Pm-3m KZnF3(110) on Cm ScAl3N4(010) [wurtzite (11-20)] by r2SCAN+rVV10 with HSE06 band edges => valence band discontinuity ΔE_v (positive if higher in the film) -2.27 eV, conduction band discontinuity ΔE_c (positive if higher in the film) -0.933 eV
Fm-3m LiCl(100) on F-43m CdS(100) by r2SCAN+rVV10 with HSE06 band edges => valence band discontinuity ΔE_v (positive if higher in the film) -1.77 eV, conduction band discontinuity ΔE_c (positive if higher in the film) 4.01 eV
orthorhombic Y3TaO7 (010) on an orthorhombic ZnGeN2 (010) substrate by r2SCAN+rVV10 with HSE06 band edges => valence band discontinuity ΔE_v (positive if higher in the film) -0.70 eV, conduction band discontinuity ΔE_c (positive if higher in the film) 1.10 eV
F-43m AlP(110) on I-42d AgGaS2(110), fit 2 by r2SCAN+rVV10 (remark: this method missed its lab check) => valence band discontinuity ΔE_v (positive if higher in the film) -0.03 eV, conduction band discontinuity ΔE_c (positive if higher in the film) 0.27 eV